Simulation summary

At the hybrid DFT (HSE06) level, luzonite (Cu3AsS4) shows a unit cell volume (Z = 2) of 295.4 Å³ and a volume per atom of 18.46 Å³.
According to DFT (PBEsol), Nb2Ru5Ir (#38) has a unit cell volume of 229.6 Å³ and a number of atoms in the cell of 16.
At the optB88-vdW level, CuAlS2 (R3m) shows a unit cell volume (hexagonal axes, Z = 3) of 227.3 Å³.
According to DFT (r2SCAN), Pr4Ni25 (#191) has a unit cell volume (29 atoms) of 407.7 Å³.
At the DFT (r2SCAN) level, SnSi2Se6 (C2/c) shows a unit cell volume (36 atoms) of 1011 Å³ and a volume per atom of 28.09 Å³.
According to DFT (r2SCAN), CuCrHfSe4 (#74) has a unit cell volume (Z = 4) of 607.9 Å³.
According to hybrid DFT (HSE06), Ba2PtO2 (#87) has a unit cell volume of 417.4 Å³, a number of atoms in the cell of 20 and a volume per atom of 20.87 Å³.
According to r2SCAN+D3(BJ), Re3S2Se2Te2 (P3m1) has a unit cell volume of 195.0 Å³, a number of formula units Z of 1 and a volume per atom of 21.66 Å³.
At the r2SCAN+D3(BJ)-ATM level, ScZrZn2 (#63) shows a unit cell volume of 290.4 Å³, a number of atoms in the cell of 16 and a volume per atom of 18.15 Å³.
At the DFT (PBEsol) level, fluorite-type AuIn2 shows a unit cell volume (12 atoms) of 278.9 Å³.
According to MACE-MPA-0 (machine-learned potential), BaZnGe3 (#107) has a unit cell volume (10 atoms) of 233.2 Å³.
At the CHGNet 0.3.0 (machine-learned potential) level, Hf2ZrTiO8 (#44) shows a unit cell volume (24 atoms) of 296.6 Å³.
According to DFT (r2SCAN), HgCd4O5 (#12) has a unit cell volume (20 atoms) of 265.8 Å³.
At the BLYP level, Ru4HfTiSi4 (#123) shows a unit cell volume (10 atoms) of 162.0 Å³.
According to DFT (PBE), SrHfZn2 (#123) has a unit cell volume (Z = 1) of 89.93 Å³.
At the DFT (r2SCAN) level, PrAg2Zn3 (#191) shows a unit cell volume (6 atoms) of 112.7 Å³.
According to DFT (r2SCAN), alpha-rhombohedral B has a unit cell volume (hexagonal axes) of 260.3 Å³, a number of atoms in the cell of 36 and a volume per atom of 7.230 Å³.
At the hybrid DFT (HSE06) level, RbBaAlF6 (#216) shows a unit cell volume of 559.8 Å³, a number of atoms in the cell of 36 and a volume per atom of 15.55 Å³.
At the r2SCAN+rVV10 level, Mg2AsI (#166) shows a unit cell volume (hexagonal axes, 24 atoms) of 627.8 Å³.
At the DFT (r2SCAN) level, half-Heusler LiAuSb shows a unit cell volume of 259.0 Å³ and a number of atoms in the cell of 12.
At the DFT (PBEsol) level, VNi3Si2 (P-6m2) shows a unit cell volume of 68.34 Å³ and a number of formula units Z of 1.
At the PET-OMat-S (machine-learned potential) level, Pt3NiGeSi3 (#6) shows a unit cell volume (Z = 1) of 119.5 Å³.
According to r2SCAN+rVV10, NaNb6Se8 (P-3) has a unit cell volume of 304.2 Å³, a number of atoms in the cell of 15 and a volume per atom of 20.28 Å³.
According to DFT (PBE), Mo5Si2P (#69) has a unit cell volume of 911.4 Å³ and a number of formula units Z of 8.